First-principles data

r2SCAN+U predicts that triclinic lithium barium neptunium fluoride (LiBaNpF$_8$) (space group P1) has a theoretical band gap of 1.66 eV. r2SCAN+rVV10 gives a (02-21) slab of trigonal Cr$_2$Mn intermetallic (space group P-3m1) a surface energy γ of 2.26 J m-2. DFT-r2SCAN gives hexagonal scandium nickel silicide (ScNi$_2$Si) (space group P6$_3$/mmc) a volume-normalised absorption cross-section of a small spherical particle in water over 400–700 nm of 18 μm²/μm³ and a volume-normalised absorption cross-section of a small spherical particle in water over 700–1350 nm of 7.1 μm²/μm³. r2SCAN+SOC gives holes in monoclinic copper niobium oxide (CuNbO$_3$) (space group C2/m) (remark: The undoped crystal's own electrons and holes change the coefficient by 10 μV/K or more up to 10¹⁹ per cm³ at 900 K, and the second set's often at heavier doping and lower temperature too. Those values, of which some even have their sign reversed, hang on the gap, and on giving electrons and holes the same relaxation time. r2SCAN usually makes a gap too narrow. HSE06 gives these bands a gap of 2.19 eV; The holes are so heavy that they may hop rather than move in bands, which the calculation assumes) a (S²σ/τ)_max at T = 300 K of 7.1 ×10¹⁰ W/(m K² s), a (S²σ/τ)_max at T = 600 K of 7.2 ×10¹⁰ W/(m K² s) and a (S²σ/τ)_max at T = 900 K of 6.2 ×10¹⁰ W/(m K² s). r2SCAN+rVV10 predicts that tetragonal cesium lithium niobium sulfide (CsLi$_2$NbS$_4$) (space group I-42m) has a conduction-band effective mass parallel to the ab plane of 2.3 m0 and an effective electron mass in the c direction of 0.96 m0. DFT-HSE06 predicts that monoclinic lanthanum yttrium scandium sulfide (La$_2$YScS$_6$) (space group P2$_1$/c) has a theoretical smallest valence-to-conduction band separation at the same k-point of 3.08 eV and a theoretical band gap with SOC of 3.07 eV. isotropic Eliashberg theory in r2SCAN gives orthorhombic titanium aluminum oxide (Ti$_3$AlO) (space group Cmcm) a r2SCAN superconducting transition temperature from isotropic Eliashberg theory of 0.4 K. r2SCAN with HSE06 band edges predicts that Si on P's site in RuP3 (space group P-1) (site 2i at 0.16 0.78 0.34, in the growth that favours it most) has a charge-state 0 formation energy (E$_F$ at the VB maximum) of 1.38 eV and a charge-state -1 formation energy (E$_F$ at the VB maximum) of 1.41 eV. r2SCAN with HSE06 band edges gives an O-site vacancy in Aurivillius-phase Bi$_2$W$_2$O$_9$ (space group Pbcn) (Wyckoff position 8d at (0.25, 0.01, 0.41), chemical potential limit that minimizes the defect formation energy) an energy of defect formation with the Fermi level at the gap centre of -0.53 eV. DFT-r2SCAN gives orthorhombic titanium nickel boride (TiNiB) (space group Cmcm) a plasma frequency of 4.40 eV, a square root of the mean-square Fermi velocity of 3.73 ×10⁵ m/s, a figure of merit ρ$_{0λ}$ of 10.5 ×10⁻¹⁶ Ω m², a minimum plasma energy ħω_p of 1.58 eV, a largest principal plasma frequency of 5.35 eV and a best-axis ρλ of 7.29 ×10⁻¹⁶ Ω m². r2SCAN+U gives CuFe2(AsO4)2(OH)2 (space group P-1) a cell volume per atom of 11.0 Å³/atom. DFT-r2SCAN predicts that half-Heusler TaCoSn (space group F-43m) (at 300 K) has a cubic force at classical thermal amplitudes (% of harmonic) of 11, a Γ$_{4ph}$ as a percentage of Γ$_{total}$ for heat-carrying phonons of 3 and a coherences' conductivity κ$_C$ as a percentage of total lattice thermal conductivity of 0.00. DFT-r2SCAN gives orthorhombic CmVS$_3$ (space group Pnma) an average Bader volume of Cm of 18.4 Å^3, an average QTAIM atomic volume of V of 9.6 Å^3 and an average QTAIM atomic volume of S of 22.1 Å^3. DFT-r2SCAN gives monoclinic Tb$_4$N$_2$Se$_3$ (space group C2/m) a formation energy from the elements of -2.12 eV per atom. MACE-MPA-0 (machine-learned potential) predicts that tetragonal Hf$_2$As$_3$S (space group P4mm) has a Hill-averaged shear modulus G$_H$ of 55.95 GPa, a VRH Young's modulus of 144.7 GPa, a c$_{11}$ of 182.2 GPa, a c$_{12}$ of 97.61 GPa, a c$_{13}$ of 73.42 GPa and a c$_{33}$ of 196.4 GPa. DFT-r2SCAN gives tetragonal Mg$_3$PtAg$_2$ intermetallic (space group P4/mmm) an imaginary dielectric function ε$_2$ (interband only) at 0.5 eV of 70, an imaginary dielectric function ε$_2$ (interband only) at 0.75 eV of 49, an imaginary dielectric function ε$_2$ (interband only) at 1 eV of 23, an imaginary dielectric function ε$_2$ (interband only) at 1.25 eV of 15, an imaginary dielectric function ε$_2$ (interband only) at 1.5 eV of 12 and an imaginary dielectric function ε$_2$ (interband only) at 2 eV of 9.2. DFT-r2SCAN gives rhombohedral potassium hafnium nitride (KHf$_4$N$_5$) (space group R-3m) a B$_0$ of 179 GPa. r2SCAN+rVV10 gives beta-TeO2 (space group Pbca) a mean on-site force constant Φ$_{ii}$ of Te of 395 N/m and a mean on-site force constant Φ$_{ii}$ of O of 213 N/m. DFT-r2SCAN predicts that monoclinic EuHfO$_3$Cl (space group C2/m) has a size of the spin moment per europium atom with spin-orbit interaction included of 5.91 μB and a spin contribution to the total magnetic moment with SOC of 5.98 μB per formula unit. DFT-HSE06 predicts that Rb2LaCeS4 (space group P2/m) has a theoretical band gap of 3.02 eV. r2SCAN+U gives monoclinic strontium cobalt oxide (SrCo$_2$O$_4$) (space group P2$_1$/m) a calculated density of 5.79 g/cm^3. r2SCAN+SOC gives trigonal cesium yttrium magnesium iodide (CsYMgI$_6$) (space group P312) a spin-splitting energy ΔE (VB) of 0.00 meV and a conduction band spin-splitting energy of 0.00 meV. DFT-r2SCAN gives orthorhombic VIr an energy required to separate the solid into free neutral atoms of 6.48 eV per atom. DFT-r2SCAN gives monoclinic copper zinc germanide (Cu$_5$ZnGe) (space group C2/c) an average QTAIM atomic volume of Cu of 12.1 Å^3, an average QTAIM atomic volume of Zn of 12.3 Å^3 and an average QTAIM atomic volume of Ge of 15.5 Å^3. r2SCAN+rVV10 gives monoclinic NbBi$_2$ intermetallic (space group C2/m) a V$_{zz}$ at the Nb nucleus of -7.58 ×10²¹ V/m², an asymmetry parameter of the electric field gradient at Nb of 0.18, an absolute value of the nuclear quadrupole coupling constant of niobium of 58.7 MHz and a highest pure quadrupole resonance frequency of niobium of 9.75 MHz. DFT-PBEsol gives trigonal Hf$_4$CN$_3$ (space group P-3m1) (in the unit cell of Nb$_4$CN$_3$) a theoretical band gap of 0.00 eV. DFT-r2SCAN predicts that V2O3(SeO4)2 (space group C2/c) has a V$_{zz}$ at the V nucleus of 5.29 ×10²¹ V/m², an asymmetry parameter of the electric field gradient at V of 0.89, an absolute value of the nuclear quadrupole coupling constant of vanadium of 6.65 MHz, a highest pure quadrupole resonance frequency of vanadium of 1.30 MHz, a V$_{zz}$ at the Se nucleus of -6.93 ×10²¹ V/m² and an asymmetry parameter of the electric field gradient at Se of 0.13. r2SCAN+rVV10 shifted to the HSE06 gap gives monoclinic NpSe$_2$I$_2$ (space group C2/m) a theoretical onset–gap separation (E$_{onset}$ − E$_{gap}$) of 0.06 eV, a photon energy hν at the 10 per micron onset of direct absorption of 1.86 eV, an optical absorption coefficient for vertical transitions at a wavelength of 589 nm of 9.8 per μm and an ideal solar cell efficiency η (thickness L = 0.5 μm, direct absorption) of 27.9 %. DFT-r2SCAN predicts that orthorhombic CaMnOSe (space group Pnma) has a largest magnetic moment from the spin density integrated over an atomic sphere of 3.73 μB and a stabilization energy of the best altermagnetic state over the best competing magnetic state of -43 meV per magnetic atom. r2SCAN+rVV10 gives tetragonal ZrS(001) on a TaN(10-10) (P-62m) substrate a work of separation of 2.26 J m-2, a smallest cross-interface atomic separation of 2.05 Å and a contact potential difference of -1.34 eV. DFT-r2SCAN gives the tetragonal U$_3$Si$_2$C$_2$(001) surface (space group I4/mmm) (terminated by a half-occupied layer of U over Si, U and C) a direction-averaged surface stress (tensile positive) of 1.5 N/m. DFT-r2SCAN gives the huntite CaMg$_3$(CO$_3$)$_4$(11-23) surface (terminated by O (out of 3 O) over a half-occupied layer of Mg, C, 2 O, a half-occupied layer of O, O, a half-occupied layer of C, Mg, 3 O, a half-occupied layer of O and C, from the bulk band edges) a surface ionization energy of 7.03 eV.